PBEsol predicts that LaIrCu (space group #187) has a cell volume V of 61.14 Å³ and a number of atoms in the cell of 3.

r2SCAN+rVV10 gives PtBrCl (space group #31) a cell volume V (6 atoms) of 146.2 Å³.

r2SCAN predicts that tau-boride Ni<sub>20</sub>AlB<sub>14</sub> has a cell volume V (Z = 4) of 1184 Å³.

r2SCAN predicts that HfIrBe (space group #189) has a cell volume V (9 atoms) of 126.6 Å³.

r2SCAN predicts that In<sub>5</sub>GaP<sub>6</sub> (space group #156) has a cell volume V of 298.1 Å³ and a number of atoms in the cell of 12.

HSEsol predicts that Mg<sub>6</sub>Zn<sub>7</sub>InTe<sub>7</sub>Se<sub>7</sub> (space group #1) has a cell volume V (56 atoms) of 1534 Å³.

PBEsol gives Sc<sub>3</sub>CoPt<sub>2</sub> (space group #123) a cell volume V (6 atoms) of 98.87 Å³ and a volume per atom of 16.48 Å³.

r2SCAN gives LaPtH<sub>3</sub> (space group #63) a cell volume V of 239.4 Å³, a number of atoms in the cell of 20 and a volume per atom of 11.97 Å³.

PET-OMat-S (machine-learned potential) gives ScIn<sub>2</sub>AlN<sub>4</sub> (space group #69) a cell volume V (64 atoms) of 742.1 Å³.

MACE-MPA-0 (machine-learned potential) predicts that Gd<sub>2</sub>Zn<sub>2</sub>In (space group #127) has a cell volume V of 236.7 Å³ and a number of atoms in the cell of 10.

r2SCAN predicts that CsTa14Nb4W16S4 (space group P4/mmm) has a cell volume V (Z = 1) of 704.0 Å³.

PBE gives LiBS<sub>2</sub> (lithium metathioborate) (space group #160) a cell volume V (hexagonal axes) of 185.1 Å³, a number of formula units Z of 3 and a volume per atom of 15.42 Å³.

PET-MAD-S 1.6 (machine-learned potential) predicts that CaInSnH (space group #156) has a cell volume V of 91.85 Å³ and a number of formula units Z of 1.

MEAM (force field) gives CoPd2 (space group Immm) a cell volume V of 80.23 Å³ and a number of formula units Z of 2.

PBE gives SnPbS<sub>2</sub> (space group #123) a cell volume V of 105.7 Å³ and a number of atoms in the cell of 4.

MACE-MPA-0 (machine-learned potential) predicts that MgSnO<sub>3</sub> (magnesium metastannate) (space group #12) has a cell volume V of 260.9 Å³ and a number of formula units Z of 4.

PBEsol gives Au2CuSn3 (space group P6322) a cell volume V of 254.6 Å³ and a number of formula units Z of 2.

r2SCAN+U+rVV10 gives KMnO2 (potassium manganese oxide) (space group Pmmn) a cell volume V of 103.7 Å³, a number of atoms in the cell of 8 and a volume per atom of 12.96 Å³.

r2SCAN predicts that SrLaAgSTe<sub>2</sub> (space group #63) has a cell volume V (Z = 4) of 716.5 Å³.

PBEsol predicts that Ti2VZn (space group P4/mmm) has a cell volume V (4 atoms) of 59.38 Å³.